Computed values

crystal; symmetry; theory; unscreened intraband plasma energy [eV]; minimum unscreened plasma energy over polarizations [eV]; lowest bulk plasmon energy [eV]; −ε_1/ε_2 at 633 nm; solar absorptance of an opaque sample [%]; luminous transmittance of a 10 nm thick film [%]
SrIn4Ge2; Cmmm, orthorhombic; r2SCAN; 5.52; 4.94; 11.62; 0.63; 26; 17
Ag3Zn7Al2; P2/m; r2SCAN; 6.22; 5.81; 11.81; 0.98; 21; 13